Computed values

Within BEEF-vdW, Ca2Rh (space group I4/mcm) is found to have a unit cell volume of 318.9 Å³ and a number of atoms in the cell of 12. Within r2SCAN meta-GGA, ThNF (space group R-3m) is found to have a unit cell volume (hexagonal axes, Z = 6) of 282.8 Å³.